{"compound": "CsZnScS3", "space_group": "Cmcm, no. 63", "method": "r2SCAN+rVV10, harmonic, at constant volume", "r²SCAN-calculated harmonic lattice heat capacity Cv at 298 K [J/(mol K)]": 137.4}
{"compound": "Y2Pt3Ge5", "space_group": "Ibam, no. 72", "system": "element: Y", "method": "r2SCAN, harmonic, at constant volume", "r²SCAN-calculated harmonic lattice heat capacity Cv at 298 K [J/(mol K)]": 238}
{"compound": "Tl2NiAs4Se8", "space_group": "P-1, no. 2", "method": "r2SCAN+rVV10, harmonic, at constant volume", "r²SCAN-calculated harmonic lattice heat capacity Cv at 298 K [J/(mol K)]": 357}
{"compound": "Mn2CoB2", "space_group": "P4/mbm", "method": "r2SCAN, harmonic, at constant volume", "r²SCAN-calculated harmonic lattice heat capacity Cv at 298 K [J/(mol K)]": 95.5}
{"compound": "Ca2ZrO4", "space_group": "Pbam, no. 55", "method": "r2SCAN, harmonic, at constant volume", "r²SCAN-calculated harmonic lattice heat capacity Cv at 298 K [J/(mol K)]": 139.3}
{"compound": "ordered Ta0.5Nb0.5O2", "space_group": "I4_1, no. 80", "method": "r2SCAN, harmonic, at constant volume", "r²SCAN-calculated harmonic lattice heat capacity Cv at 298 K [J/(mol K)]": 57.0}
{"compound": "YNi4P2", "space_group": "P4_2/mnm, no. 136", "method": "r2SCAN, harmonic, at constant volume", "r²SCAN-calculated harmonic lattice heat capacity Cv at 298 K [J/(mol K)]": 157.5}
{"compound": "CaZn2F6", "space_group": "P-31m, no. 162", "method": "r2SCAN, harmonic, at constant volume", "r²SCAN-calculated harmonic lattice heat capacity Cv at 298 K [J/(mol K)]": 195.3}
{"compound": "BS", "space_group": "P-3m1, no. 164", "method": "r2SCAN+rVV10, harmonic, at constant volume", "r²SCAN-calculated harmonic lattice heat capacity Cv at 298 K [J/(mol K)]": 31.4}
{"compound": "K2NaSbO4", "space_group": "P2/c, no. 13", "method": "r2SCAN, harmonic, at constant volume", "r²SCAN-calculated harmonic lattice heat capacity Cv at 298 K [J/(mol K)]": 164.8}
{"compound": "PaNbO5", "space_group": "Pbcm", "system": "element: O", "method": "r2SCAN, harmonic, at constant volume", "r²SCAN-calculated harmonic lattice heat capacity Cv at 298 K [J/(mol K)]": 137.2}
{"compound": "Cu2GeTe2Se", "space_group": "Imm2", "method": "r2SCAN+rVV10, harmonic, at constant volume", "r²SCAN-calculated harmonic lattice heat capacity Cv at 298 K [J/(mol K)]": 143.4}
{"compound": "TiGa3", "space_group": "Pm-3m, no. 221", "method": "r2SCAN, harmonic, at constant volume", "r²SCAN-calculated harmonic lattice heat capacity Cv at 298 K [J/(mol K)]": 95.2}
{"compound": "In25Se24", "space_group": "P-31m, no. 162", "method": "r2SCAN+rVV10, harmonic, at constant volume", "r²SCAN-calculated harmonic lattice heat capacity Cv at 298 K [J/(mol K)]": 1176}
{"compound": "MgAl2SiN4", "space_group": "Pmn2_1, no. 31", "method": "r2SCAN, harmonic, at constant volume", "r²SCAN-calculated harmonic lattice heat capacity Cv at 298 K [J/(mol K)]": 119.2}
{"compound": "α-cristobalite SiO2", "space_group": "P41212", "method": "r2SCAN, harmonic, at constant volume", "r²SCAN-calculated harmonic lattice heat capacity Cv at 298 K [J/(mol K)]": 44.1, "lab value": "heat capacity 45 J/(mol K) (low cristobalite, 298 K)"}